Simulation summary

* NaKMg2BiSb [Aem2]: GGA-PBEsol unit cell volume 1447 Å³, number of formula units Z 8, volume per atom 30.16 Å³
* AgAu3Sc4O8 [R-3m]: r²SCAN unit cell volume (hexagonal axes) 661.4 Å³, number of formula units Z 3
* CrCoB2 [Pmn21]: GGA-PBEsol unit cell volume 63.21 Å³, number of formula units Z 2
* W2NiAl3 [R-3m]: r2SCAN+rVV10 unit cell volume (hexagonal axes, Z = 3) 243.4 Å³, volume per atom 13.52 Å³
* PbBrI [R3m]: vdW-DF-cx unit cell volume (hexagonal axes) 345.2 Å³, number of formula units Z 3
* Fr2IBr5 [C2/m]: r2SCAN+rVV10 unit cell volume 615.4 Å³, number of formula units Z 2, volume per atom 38.46 Å³
* Sr2Zr3O8 [C2/m]: LC-ωPBE unit cell volume 397.9 Å³, number of atoms in the cell 26
* NaLi2AcP2 [P-3m1]: GGA-PBEsol unit cell volume 118.5 Å³, number of formula units Z 1
* Ta2MoRu3Si3 [Amm2]: r²SCAN unit cell volume 259.1 Å³, number of atoms in the cell 18
* TiNbCN [R3m]: r²SCAN unit cell volume (hexagonal axes) 249.8 Å³, number of formula units Z 6
* Ba3Sc2Cu2O5Te2 [I4/mmm]: r²SCAN unit cell volume (Z = 2) 522.1 Å³, volume per atom 18.64 Å³
* ThZr5C3N3 [P21/m]: r²SCAN unit cell volume 323.3 Å³, number of formula units Z 2
* CsNaTlSb [R3m]: r²SCAN unit cell volume (hexagonal axes) 477.9 Å³, number of formula units Z 3
* TiSiC2 [P63mc]: GGA-PBE unit cell volume (Z = 2) 95.72 Å³, volume per atom 11.96 Å³
* ThSn2O6 [P-31m]: r²SCAN unit cell volume 125.2 Å³, number of atoms in the cell 9, volume per atom 13.91 Å³
* Hf3Ti2N5 [I4/mmm]: GGA-PBE unit cell volume 222.2 Å³, number of formula units Z 2